crystal & symmetry & system & functional & remark & result \\
\hline
TlBa6Ag3Te14 (thallium barium silver telluride) & P63/mcm, No. 193 & - & r2SCAN+rVV10 & - & volume 34.4 Å³/atom \\
Li2MgCl4 & Cmmm & - & PET-OMat-S (machine-learned potential) & - & bulk modulus 24 GPa \\
SrLa2Pt & R-3m & - & r²SCAN & - & field gradient's asymmetry (Sr) 0.00; field gradient's asymmetry (La) 0.00 \\
CuZn(110) in contact with La-terminated X1 oxyorthosilicate-type lanthanum oxyorthosilicate (010) & - & - & r2SCAN+rVV10 with HSE06 band edges & - & electron barrier 2.25 eV \\
La2Ga2Ge (lanthanum gallium germanide) & Cmcm, No. 63 & - & r²SCAN & - & log moment slope with log volume -0.34; hydrostatic bulk modulus 69.0 GPa \\
Pb3WO6 (lead tungsten oxide) & C2/c, No. 15 & - & a photodiode's simulation (drift-diffusion, with HSE06's gap and AMSET on r2SCAN's bands) & for evenly absorbed light, since the calculation absorbs none & photodiode bandwidth 2.68 GHz; saturation current density 3353.5 A/cm² \\
WRhP2 (tungsten rhodium phosphide) & P63/mmc, No. 194 & - & r²SCAN & - & mean Bader charge (W) 1.05 e; mean Bader charge (Rh) 0.00 e; mean Bader charge (P) -0.52 e \\
B1 chromium monocarbide & - & (110) biaxial strain, ε = -0.8% & SOGGA & - & lowest optical phonon at the zone centre (negative if imaginary) 494.9 cm⁻¹ \\
Mo2Ru2CN & Pm, No. 6 & - & DFT-LDA & - & density of states within about 0.2 eV of the Fermi level 0.540 states/eV per atom \\
Rb2ScSbSe4 & R-3m, No. 166 & - & r2SCAN, harmonic & - & most imaginary phonon (negative, or 0 if there is none) by r2SCAN -34 cm⁻¹ \\
TaVGe (tantalum vanadium germanide) & P4/nmm, No. 129 & - & LDA (VWN) & - & computed band gap 0.00 eV \\
Sr2La2CoW2O12 & R-3m, No. 166 & - & r2SCAN+U & - & Curie temperature 0.33 K; mean field temperature 0.68 K; Curie Weiss temperature 0.68 K; magnon bandwidth 0.18 meV \\
Sr-Ir-Ga compound Sr3Ir2Ga4 & C2/m, No. 12 & - & r²SCAN & - & reflectance (450 nm) 47 %; reflectance (550 nm) 52 %; reflectance (633 nm) 52 %; reflectance (650 nm) 51 % \\
NaBrF2 & P63/mmc & at 16 GPa & HSE & - & computed band gap 2.18 eV \\
C14H13N3OS & P-1 & - & r2SCAN+rVV10 & - & hole mass (at 8° from b) 13 m_e \\
magnesium acetylide (MgC2) & I4/mmm, No. 139 & - & HSE06@PBE & - & computed band gap 2.61 eV \\
Rb2Hg3S4 & Ibam & Li on Hg's site, site 4a at 0 0 0.25 & r2SCAN+rVV10 with HSE06 band edges & - & transition level above valence band (+1/-1) 0.81 eV; transition level below conduction band (+1/-1) 1.91 eV \\
bismuth telluride (Bi2Te3) & R3m, No. 160 & - & HSE06+SOC & - & undoped conductivity over relaxation time (300 K) 0.028 ×10¹⁸ per Ω m s; undoped conductivity over relaxation time (600 K) 0.77 ×10¹⁸ per Ω m s; undoped conductivity over relaxation time (900 K) 2.8 ×10¹⁸ per Ω m s \\
HfWMn2 & Fm-3m & - & r²SCAN & - & computed band gap with spin-orbit coupling 0.00 eV \\
YSc5N6 (yttrium scandium nitride) & C2/m, No. 12 & vacancy on the Sc sublattice (VSc), Wyckoff position 4g (0, 0.33, 0), chemical potential limit giving the lowest defect formation energy & r2SCAN with HSE06 band edges & - & formation energy with Fermi level in mid gap 5.35 eV \\
YSc3P4 (yttrium scandium phosphide) & Cmmm, No. 65 & - & HSE & - & computed band gap 0.00 eV \\
okayamalite (Ca2SiB2O7) & - & H at an interstitial site (H(i)) & r2SCAN with HSE06 band edges & - & transition level above valence band (+1/-1) 4.27 eV; transition level below conduction band (+1/-1) 3.45 eV \\
Y2Rh12As7 (yttrium rhodium arsenide) & P-3, No. 147 & - & r²SCAN & - & nearest neighbours (Rh–As) 2.40 Å; nearest neighbours (Y–As) 3.07 Å \\
Ba2LaSnSe5 (barium lanthanum tin selenide) & Cmc21, No. 36 & - & r2SCAN+rVV10 & - & states at Fermi level with spin-orbit coupling 0.06 per eV per atom \\
NaLa2FeO6 (sodium lanthanum iron oxide) & P21/c, No. 14 & - & r2SCAN+U & - & shear modulus 58 GPa; Young's modulus 147 GPa \\
TlAsOF4 & P21/c & - & r²SCAN & - & computed band gap 4.89 eV \\
Al3BP3Sb & Pmm2, No. 25 & using the Al3BP3As cell parameters & r²SCAN & - & mean distance to the nearest neighbour 2.266 Å; mean distance from the Sb site to its 4 nearest neighbours 2.456 Å \\
C17H14N4S & P21, No. 4 & - & HSE & - & computed band gap 2.82 eV \\
YbFe2O4 (ytterbium iron oxide) & C2/m, No. 12 & - & r2SCAN+U & - & unscreened plasma energy of free electrons 1.49 eV; least unscreened plasma energy over polarisations 0.19 eV; lowest plasmon 1.26 eV; width of clear window above plasmon 0.30 eV; sunlight absorbed by an opaque piece 81 %; daylight through a 10 nm film 87 % \\
Mn-Pt-Zn-Ga compound MnPtZnGa & I-4m2, No. 119 & - & r²SCAN & - & formation energy -0.46 eV/atom \\
Mn2CrNpO8 (manganese chromium neptunium oxide) & Cmm2, No. 35 & - & r2SCAN+U & - & sizes of spin moments (with spin-orbit coupling, Cr) 2.28 μB; sizes of spin moments (with spin-orbit coupling, Np) 0.90 μB \\
As2SO6 & P21212, No. 18 & vacancy on the As sublattice (VAs), growth conditions giving the lowest defect formation energy & r2SCAN+rVV10 with HSE06 band edges & further charges may be stable & formation energy with Fermi level at valence band top (charge +1) 3.33 eV; formation energy with Fermi level at valence band top (charge 0) 4.48 eV; formation energy with Fermi level at valence band top (charge -1) 5.78 eV; formation energy with Fermi level at valence band top (charge -2) 7.17 eV; formation energy with Fermi level at valence band top (charge -3) 10.21 eV \\